Within PET-OMAD-S (machine-learned potential), Bi2Al5AsSb2 [No. 160] is found to have a conventional cell volume (hexagonal axes) of 866.1 Å³ and a number of atoms in the cell of 30.
Within MACE-MPA-0 (machine-learned potential), AuBa2O2I [No. 166] is found to have a unit cell volume (hexagonal axes, Z = 3) of 538.3 Å³.
Within PBEsol, Mo2Cr4Nb [No. 166] is found to have a volume of the conventional unit cell (hexagonal axes) of 279.5 Å³ and a number of atoms in the cell of 21.
Within r2SCAN+rVV10, NiPtSe4 [P1] is found to have a unit-cell volume of 467.3 Å³ and a number of formula units Z of 4.
Al3As3Si3Se2S [No. 157] was studied in rVV10, where its cell volume (Z = 1) equals 289.9 Å³ and its volume per atom equals 24.16 Å³.
Al3In3AsSb5 [No. 6] was studied in PBEsol, where its volume of the conventional unit cell equals 368.0 Å³ and its number of atoms in the cell equals 12.
ordered GaSb0.4As0.6 [No. 119] was studied in PET-OMat-S (machine-learned potential), where its volume of the conventional unit cell equals 524.5 Å³ and its number of atoms in the cell equals 20.
Mg4AuCu2Ga [R-3m] was studied in HSEsol, where its cell volume (hexagonal axes, 24 atoms) equals 394.1 Å³.
calcium molybdate (CaMoO4) [No. 141] was studied in r2SCAN+rVV10, where its unit cell volume equals 352.5 Å³ and its number of atoms in the cell equals 24.
Within MACE-MPA-0 (machine-learned potential), β-molybdenum digermanide [No. 139] is found to have a cell volume of 94.24 Å³ and a number of formula units Z of 2.
CdPbSeTe [No. 115] was studied in LDA, where its cell volume V (8 atoms) equals 280.1 Å³ and its volume per atom equals 35.01 Å³.
Within rVV10, MoV3S5Se3 [No. 156] is found to have a unit cell volume of 230.4 Å³, a number of atoms in the cell of 12 and a volume per atom of 19.20 Å³.
BiK3Se4 [No. 65] was studied in HSE06, where its cell volume V (Z = 2) equals 506.0 Å³ and its volume per atom equals 31.63 Å³.
Within r2SCAN, RuBaRbO4 [No. 129] is found to have a conventional cell volume (Z = 2) of 217.0 Å³.
RuLaLiH6 [No. 156] was studied in r2SCAN, where its unit-cell volume (9 atoms) equals 89.10 Å³.
Within PBEsol, Zn3CS [No. 156] is found to have a cell volume V (Z = 1) of 68.97 Å³.
Within PBEsol, Ga2V2Ti4Ge4C3 [No. 15] is found to have a cell volume V of 819.0 Å³ and a number of atoms in the cell of 60.
Within SevenNet-0 (machine-learned potential), PbAgLiF6 [No. 149] is found to have a volume of the unit cell (9 atoms) of 134.8 Å³.
SnSc2O [No. 194] was studied in LDA, where its cell volume V equals 126.7 Å³ and its number of atoms in the cell equals 8.
NiRb2S2 [No. 71] was studied in PBE, where its cell volume V equals 255.6 Å³ and its number of atoms in the cell equals 10.
scheelite-type yttrium orthovanadate was studied in PET-OMat-S (machine-learned potential), where its cell volume V (24 atoms) equals 292.3 Å³.
PdP2F12 [No. 2] was studied in r2SCAN+rVV10, where its unit-cell volume equals 172.6 Å³, its number of atoms in the cell equals 15 and its volume per atom equals 11.51 Å³.
Within PET-OMAD-S (machine-learned potential), PbSiGe2 [No. 8] is found to have a unit cell volume (16 atoms) of 413.7 Å³.
Within PET-OMAD-S (machine-learned potential), ordered CdTe0.5Se0.5 [No. 115] is found to have a unit cell volume of 124.4 Å³ and a number of atoms in the cell of 4.
Within PBEsol, AlGaInSb2As [No. 9] is found to have a volume of the unit cell (Z = 4) of 679.5 Å³ and a volume per atom of 28.31 Å³.
Within PET-OMat-S (machine-learned potential), CuBS2 [No. 122] is found to have a unit cell volume (16 atoms) of 227.1 Å³.
Within LAK, Hg2STe [P-4m2] is found to have a unit cell volume (4 atoms) of 130.6 Å³.
Ca3BrCl5 [No. 38] was studied in PBEsol, where its volume of the unit cell (18 atoms) equals 425.8 Å³ and its volume per atom equals 23.66 Å³.
Within r2SCAN, A15 tantalum metal is found to have a cell volume V (8 atoms) of 148.0 Å³.
Within r2SCAN+SOC, GaZnIr2 [No. 139] is found to have a cell volume (8 atoms) of 109.0 Å³ and a volume per atom of 13.62 Å³.
InZr6Al [P4/mmm] was studied in BEEF-vdW, where its volume of the unit cell equals 174.3 Å³ and its number of formula units Z equals 1.
Al2AgPtTi2 [No. 187] was studied in SCAN+rVV10, where its cell volume equals 92.17 Å³, its number of atoms in the cell equals 6 and its volume per atom equals 15.36 Å³.